Computed values

formula; space group; method; result
intermetallic TiTa₃Nb₄; #123; PBEsol; "unit-cell volume (Z = 1) 139.6 Å³; volume per atom 17.45 Å³"
YSeF (yttrium selenide fluoride); #194; PET-MAD-S 1.6 (machine-learned potential); "unit-cell volume 110.4 Å³; number of atoms in the cell 6; volume per atom 18.40 Å³"
AuMnC₂O₆; #148; LDA; "unit-cell volume (hexagonal axes) 306.2 Å³; number of formula units Z 3"
samarium copper oxide (SmCuO₃); #221; PBEsol; "unit-cell volume 53.58 Å³; number of formula units Z 1; volume per atom 10.72 Å³"
intermetallic SrAu; #166; PET-MAD-S 1.6 (machine-learned potential); unit-cell volume (hexagonal axes, 12 atoms) 439.5 Å³
intermetallic Zr₂Cu₂Ga; #127; r2SCAN; "unit-cell volume (10 atoms) 168.8 Å³; volume per atom 16.88 Å³"
Cd2SiO4; Fddd; r2SCAN+rVV10; "unit-cell volume (56 atoms) 692.2 Å³; volume per atom 12.36 Å³"
magnesium lutetium titanium oxide (MgLu₂TiO₆); #14; r2SCAN+rVV10; "unit-cell volume 216.8 Å³; number of formula units Z 2"
Na2MgPb; P63/mmc; PBE; unit-cell volume (Z = 2) 235.8 Å³
Hg5Se2Te3; R3m; HSE06; "unit-cell volume (hexagonal axes) 988.6 Å³; number of formula units Z 3"
Na₃Sc(BO₃)₂; #147; r2SCAN; "unit-cell volume 138.1 Å³; number of atoms in the cell 12"
BaRh₂GeAs; #107; HSE06; "unit-cell volume 213.6 Å³; number of formula units Z 2"